First-principles data

Within PET-OMAD-S (machine-learned potential), L12 TiIr3 in Pm-3m, no. 221 is found to have a conventional cell volume (4 atoms) of 56.23 Å³.
monoclinic SnGe3Si8 in C2, no. 5 was studied in DFT-LDA (remark: doubtful: it relaxed to a cell whose proportions differ from the given one's by over 8%), where its conventional cell volume equals 511.9 Å³ and its number of formula units Z equals 2.
hexagonal Gd3Pt2In3 in P-62m, no. 189 was studied in r2SCAN meta-GGA, where its conventional cell volume equals 190.6 Å³ and its number of formula units Z equals 1.
orthorhombic RuCu in Cmmm, no. 65 was studied in PET-OMat-S (machine-learned potential), where its conventional cell volume (Z = 2) equals 53.12 Å³.
monoclinic SiH3F in P2_1/c, no. 14 was studied in HSE06+D3, where its conventional cell volume (Z = 4) equals 272.8 Å³.
cubic TiZr3 in Pm-3m, no. 221 was studied in r2SCAN meta-GGA, where its conventional cell volume equals 87.30 Å³ and its number of formula units Z equals 1.
O3-NaCoO2 in R-3m, no. 166 was studied in HSE06 hybrid DFT, where its conventional cell volume (hexagonal axes) equals 111.1 Å³, its number of formula units Z equals 3 and its volume per atom equals 9.260 Å³.
Within r2SCAN meta-GGA, rhombohedral Sc7C2O6 in R-3m, no. 166 is found to have a conventional cell volume (hexagonal axes) of 522.4 Å³, a number of formula units Z of 3 and a volume per atom of 11.61 Å³.
tetragonal Sc3Cu2Al in P4/mmm, no. 123 was studied in r2SCAN meta-GGA, where its conventional cell volume equals 107.0 Å³ and its number of atoms in the cell equals 6.
Within optB86b-vdW, orthorhombic CsNdCuTe3 in Cmcm, no. 63 is found to have a conventional cell volume of 847.7 Å³ and a number of formula units Z of 4.
tetragonal MnNi2Bi in P4/mmm, no. 123 was studied in DFT (PBEsol) (remark: doubtful: it relaxed to a cell whose proportions differ from the given one's by over 8%), where its conventional cell volume equals 56.81 Å³ and its number of formula units Z equals 1.
orthorhombic RuNiCu2Al4 in Pmmm, no. 47 was studied in DFT (PBEsol), where its conventional cell volume equals 101.2 Å³ and its number of atoms in the cell equals 8.
monoclinic Cd3ZnTe4 in Cm, no. 8 was studied in DFT (PBE), where its conventional cell volume (32 atoms) equals 1093 Å³.
Within DFT (PBEsol), tetragonal LaSrO2Br in I4mm, no. 107 is found to have a conventional cell volume of 220.2 Å³, a number of atoms in the cell of 10 and a volume per atom of 22.02 Å³.
orthorhombic Sr4Zn3Ga in Pmm2, no. 25 was studied in r2SCAN meta-GGA, where its conventional cell volume (Z = 1) equals 249.4 Å³ and its volume per atom equals 31.17 Å³.
Within DFT (PBEsol), cubic AuIn5S8 in F-43m, no. 216 is found to have a conventional cell volume of 1258 Å³ and a number of atoms in the cell of 56.
trigonal In3GaSe4 in P3m1, no. 156 was studied in PET-OMAD-S+D3(BJ) (machine-learned potential), where its conventional cell volume equals 210.4 Å³ and its number of formula units Z equals 1.
Within DFT (PBEsol), orthorhombic tridymite (SiO2) in C222_1, no. 20 is found to have a conventional cell volume (24 atoms) of 369.2 Å³ and a volume per atom of 15.38 Å³.
Within r2SCAN+rVV10, B-Ta2O5 in C2/c is found to have a conventional cell volume (Z = 4) of 330.7 Å³.
tetragonal In3AsSb2 in I-4m2, no. 119 was studied in PBEsol+D3(BJ), where its conventional cell volume equals 382.6 Å³, its number of formula units Z equals 2 and its volume per atom equals 31.88 Å³.
tetragonal SbGaO2S in P4mm, no. 99 was studied in PBEsol+D3(BJ), where its conventional cell volume (5 atoms) equals 75.79 Å³.
YWAs3 in P21/m was studied in MS-B86bl, where its conventional cell volume equals 305.0 Å³ and its number of formula units Z equals 2.
tetragonal PbTiO3 in P4mm, no. 99 was studied in BLYP, where its conventional cell volume (Z = 1) equals 74.53 Å³.
Within HISS, Ca2CrSbO6 in C2/m is found to have a conventional cell volume (20 atoms) of 226.6 Å³.
Within r2SCAN meta-GGA, MoCu in Pmmn is found to have a conventional cell volume of 55.46 Å³ and a number of atoms in the cell of 4.
Within r2SCAN+rVV10, BeAlF5 in P321 is found to have a conventional cell volume (Z = 2) of 163.5 Å³.
rock salt ScSb in Fm-3m, no. 225 was studied in r2SCAN meta-GGA, where its conventional cell volume equals 203.6 Å³, its number of atoms in the cell equals 8 and its volume per atom equals 25.45 Å³.
Within r2SCAN meta-GGA, monoclinic LiHF in C2/m, no. 12 is found to have a conventional cell volume (Z = 4) of 103.4 Å³.
orthorhombic Zn3V2O8 in Cmce, no. 64 was studied in r2SCAN+rVV10, where its conventional cell volume equals 568.9 Å³, its number of formula units Z equals 4 and its volume per atom equals 10.94 Å³.
orthorhombic Ba2IrCuCd4 in Amm2, no. 38 was studied in r2SCAN meta-GGA, where its conventional cell volume (Z = 2) equals 414.3 Å³.
trigonal La3Ga5SiO14 in P3, no. 143 was studied in r2SCAN meta-GGA, where its conventional cell volume (Z = 1) equals 294.9 Å³.
InCdBiCl6 in P312 was studied in PET-OMAD-S (machine-learned potential), where its conventional cell volume equals 278.1 Å³ and its number of formula units Z equals 1.